Calculated properties

According to r2SCAN, LaY3O6 [C2, #5] (remark: signs depend on the cell's orientation) has a piezoelectric strain coefficient (d34) of -0.5 pC/N and a piezoelectric strain coefficient (d36) of 0.1 pC/N.